Computed values

Calculations on LaSnSb₂ (space group P4/nmm, No. 129) with r2SCAN+rVV10 yield a plasma frequency of 4.91 eV, a root-mean-square Fermi velocity of 6.77 ×10⁵ m/s, a bulk resistivity × electron mean free path of 15.8 ×10⁻¹⁶ Ω m², a plasma frequency along the direction where it is lowest of 2.98 eV, a maximum plasma frequency of 5.63 eV and a product of resistivity and electron mean free path along the most favourable axis of 12.8 ×10⁻¹⁶ Ω m².